Computed values

Calculations on Li₂S₃SeTa₂ (P3m1) (+1.5% uniaxial strain parallel to [11̄00]) with DFT-PBEsol yield an average volume per atom of 16 A^3/atom.
Calculations on the Fm3̄m Au (110)/P4/mcc NbTe₄ (110) interface with r²SCAN+rVV10 yield a separation work of 0.885 J/m^2, a shortest nearest-neighbor distance across the interface of 2.59 Å and a contact potential across the interface of 1.09 eV.
Calculations on Br₄CaCs₂ (I4/mmm) with DFT-HSE06 yield a calculated direct band gap of 5.73 eV and a calculated band gap with SOC of 5.54 eV.
With r²SCAN+rVV10, we obtain for amorphous Si–Sb–Se–S (10 at.% Si, 28 at.% Sb, 57 at.% Se and 5 at.% S) (remark: a learned potential made the glass) a volumetric mass density of 4.527 g/cc, an E of 15.8 GPa, a mean coordination number of 2.53, a mean bond distance of 2.516 Å and a ΔE_f of -0.274 eV/atom.
Calculations on K2CdGeBr6 (R3) with r²SCAN+rVV10 shifted to the HSE06 gap yield a calculated E_onset − E_g of 0.64 eV, an energy at which direct absorption first reaches 10 per micrometre of 3.14 eV, a 589 nm absorption coefficient due to k-conserving transitions of 0.00 per μm and an ideal PCE at 0.5 μm absorber thickness (direct transitions only) of 2.6 %.
With Boltzmann equation in the hybrid HSE06, we obtain for CuO (copper monoxide) (Pbam) (temperature: 300) (remark: without scattering by spins) an average κ_L at 300 K (HSE06, BTE) of 28.69 W/m·K, a lattice thermal conductivity along the least conductive direction at 300 K (BTE, HSE06) of 13.19 W/m·K and a highest-to-lowest directional ratio of lattice thermal conductivity κ_l at 300 K obtained by solving the BTE with HSE06 of 4.29. As measured, CuO (C2/c) has a thermal conductivity of 17.6 W/(m K) (300 K).
Calculations on cubic B₇ClCr₃O₁₃ with r²SCAN+U yield a vib. free energy (50 K) of 114 meV per atom, a vib. free energy (100 K) of 113 meV per atom, a vib. free energy (200 K) of 109 meV per atom, a vib. free energy (298 K) of 99 meV per atom, a vib. free energy (600 K) of 43 meV per atom and a vib. free energy (1000 K) of -79 meV per atom.
With HSEsol, we obtain for Br₅CsGe₂ (P1) a calculated bandgap of 2.3 eV.
Calculations on 1T-stannic selenide (P3̄m1) (temperature: 300, bands: hse06, carriers: electrons, doping: 19) with phonons at Γ and the response to a field (r²SCAN+rVV10) yield an ε_s (AMSET input) of 16.6 and an effective POP energy of 27 meV.
With DFT-r2SCAN, we obtain for Ni₅PtZn₂ (Cmmm) a magnitude of the Ni spin magnetic moment with spin-orbit coupling of 0.60 μB and a total spin magnetic moment with spin-orbit coupling of 2.84 μB per formula unit.
With r²SCAN+D3(BJ)-ATM, we obtain for O₈Sr₃Ta₂ (R3̄m) an average electron effective mass of 0.44 m₀.
With r²SCAN+rVV10, we obtain for the Pm3̄m TiIr₃ (100)/F4̄3m ScNiBi (100) interface a shortest nearest-neighbor distance across the interface of 2.44 Å and an interface dipole of 1.34 eV.
With DFT-r2SCAN, we obtain for CuGd₂KMo₄O₁₆ (C2/c) a K 3p electron count per atom (filled states) of 6.0, a barycentre of the filled part of the K 3p band referenced to the valence band edge E_v of -12.83 eV, a Gd 5d electron count per atom (filled states) of 1.1, a barycentre of the filled part of the Gd 5d band referenced to the valence band edge E_v of -5.45 eV, a Gd 4f electron count per atom (filled states) of 7.1 and a barycentre of the filled part of the Gd 4f band referenced to the valence band edge E_v of -4.84 eV.
Calculations on GaRhSn₃ (C2/m) with DFT-r2SCAN yield a ρ × λ (worst axis) of 20.8 ×10⁻¹⁶ Ω m².
Calculations on Zr6PdBi2 (P-62m) with DFT-r2SCAN yield a Bi 6p electron count per atom (filled states) of 3.6 and an E_F-referenced center of mass of the occupied Bi 6p partial DOS of -3.56 eV.
Calculations on CdGe₂O₅ (P1̄) with DFT-r2SCAN yield an E(VB) − E(VB−1) of 0.08 eV.
Calculations on MoTaZn₄ (F4̄3m) with DFT-r2SCAN yield an elastic stiffness constant C11 of 337 GPa, an elastic stiffness constant C12 of 98.3 GPa and an elastic stiffness constant C44 of 104 GPa.
Calculations on Er₂HfS₅ (C2/m) with DFT-HSE06 (remark: 4f levels left out) yield a calculated bandgap of 2.2 eV.
With r²SCAN+U+rVV10, we obtain for Br₈K₃Mn₂ (R3̄m) a total magnetic moment per atom of 0.7 μB per atom.
With DFT-r2SCAN, we obtain for a N-site vacancy (VN) in GaN (gallium mononitride) (remark: at or just beyond a band edge in HSE06) an acceptor level (−/0) above E_v of 2.61 eV.
Calculations on Mg4Al (Immm) with DFT-r2SCAN yield a frequency of the lowest Γ-point optical mode (negative values denote imaginary frequencies) of 99.10 cm-1.
With DFT-r2SCAN, we obtain for GaTh₂(101) surface (I4/mcm) (terminated by Th over Ga) a vacuum work function of 3.1 eV.
With DFT-r2SCAN, we obtain for Pd3Ag2 (R-3m) a nearest-neighbour Pd–Pd distance of 2.77 Å and a nearest-neighbour Ag–Ag distance of 2.81 Å.
Calculations on a vertical PtSTe/MoₓW₁₋ₓSe₂ (x = 0.5) heterostructure of monolayers with HSE06 with r²SCAN's spin-orbit shift yield a calculated energy gap of Mo₀.₅W₀.₅Se₂ of 1.759 eV and a calculated energy gap of PtSTe of 1.230 eV.
With DD-RSH-CAM, we obtain for O vacancy in Ca5Ge3O11 (P-1) (site 2i at 0.29 0.99 0.1) (remark: further charges may be stable) a transition level (0/2+) above E_v of 4.56 eV and a transition level (0/2+) below E_c of 2.59 eV.
With N12, we obtain for Al₃AsGaSb₃ (Amm2) (at 1 GPa) an average volume per atom of 27 A^3/atom.
With PET-OMat-S (machine-learned potential), we obtain for Sc3VP4 (P3m1) a frequency of the lowest Γ-point optical mode (negative values denote imaginary frequencies) of 116.1 cm-1.
Calculations on Ag₄CdLa₅ (P4/mmm) ((001) biaxial strain, ε = -1%) with MACE-MPA-0 (machine-learned potential) yield an average volume per atom of 28 A^3/atom.
With DFT-PBEsol, we obtain for NaCuIn2Se4 (Ama2) a ΔH_f of -0.5 eV/atom.
With DFT-r2SCAN, we obtain for CaRh₄Y₃ (P4/mmm) an imaginary dielectric function ε_2 (interband only) at 3 eV of 8.3 and an imaginary dielectric function ε_2 (interband only) at 5 eV of 9.2.
Calculations on Al₂As₂In₃P₃ (Imm2) ((001) biaxial strain, ε = +1%) with DFT-HSE06 yield a frequency of the lowest Γ-point optical mode (negative values denote imaginary frequencies) of 51.12 cm-1.
With DFT-r2SCAN, we obtain for Ba₄O₁₂TiZr₃ (P4/mmm) (remark: has imaginary modes) a wavenumber of the most imaginary phonon mode of -324 cm-1, a highest lattice vibrational frequency of 819 cm-1 and a frequency of the highest longitudinal optical (LO) mode at the Γ point of 730 cm-1.